First-principles data

| formula | symmetry | theory | result |
|---|---|---|---|
| Ba3Bi2O5Se | P4/mmm | SevenNet-0 (machine-learned potential) | cell volume (Z = 1) 238.6 Å³; volume per atom 21.69 Å³ |
| AlPt2SiSr | I-4m2 | MS0 | cell volume (10 atoms) 191.4 Å³ |
| MnFe5Pd2 | Pmmm | GGA-PBEsol | cell volume (Z = 1) 100.5 Å³ |
| FeAlSi2 | Cmcm | r²SCAN | cell volume (16 atoms) 204.7 Å³ |
| B2 AgMg | - | PET-OMAD-S (machine-learned potential) | cell volume (2 atoms) 35.30 Å³ |
| GeSi4 | R-3m | LDA | cell volume (hexagonal axes) 598.9 Å³; number of formula units Z 6; volume per atom 19.96 Å³ |
| wurtzite-stannite Ag2HgSe4Sn | - | r²SCAN+rVV10 | cell volume (Z = 2) 442.1 Å³ |
| rock-salt TaC | Fm-3m | HSE | cell volume 88.04 Å³; number of formula units Z 4 |
| GaTb3Te2 | C2/m | r²SCAN | cell volume (Z = 4) 687.1 Å³ |
| face-centered cubic cobalt | - | MACE-MPA-0 (machine-learned potential) | cell volume (4 atoms) 43.60 Å³ |
| IMnNi | P-3m1 | r²SCAN+rVV10 | cell volume (6 atoms) 130.4 Å³ |
| Au6MgPd | I4/mmm | r²SCAN | cell volume (16 atoms) 272.6 Å³; volume per atom 17.04 Å³ |
| MoTe4W | Pmmn | LDA | cell volume (12 atoms) 293.0 Å³ |
| Ta4ReSe10 | Cm | rVV10 | cell volume (30 atoms) 671.1 Å³ |
| RuZr4 | P-1 | PET-OMAD-S (machine-learned potential) | cell volume (Z = 1) 99.73 Å³ |
| CuTi | Cmmm | optB88-vdW | cell volume (8 atoms) 113.8 Å³; volume per atom 14.22 Å³ |
| Al13Cu12Ge3HO32 | Pm | r²SCAN+U+rVV10 | cell volume (Z = 1) 606.9 Å³; volume per atom 9.950 Å³ |
| Mg3VO4 | Cmm2 | r²SCAN | cell volume (Z = 18) 1358 Å³; volume per atom 9.430 Å³ |
| MoO12Te3 | P4/mmm | r²SCAN | cell volume (16 atoms) 213.2 Å³ |
| GeV3 | P6_3/mmc | PET-OMat-S (machine-learned potential) | cell volume 109.9 Å³; number of atoms in the cell 8 |
| As2Ba4ClI | P2/m | r²SCAN+rVV10 | cell volume 311.2 Å³; number of formula units Z 1 |
| Al4Rh7Ti2 | R-3m | r²SCAN | cell volume (hexagonal axes, Z = 3) 535.9 Å³; volume per atom 13.74 Å³ |
| AlN3Ti2 | P6_3mc | GGA-PBEsol | cell volume 138.0 Å³; number of formula units Z 2 |
| magnesium oxide (MgO) | F-43m | GGA-PBEsol | cell volume (Z = 4) 95.76 Å³; volume per atom 11.97 Å³ |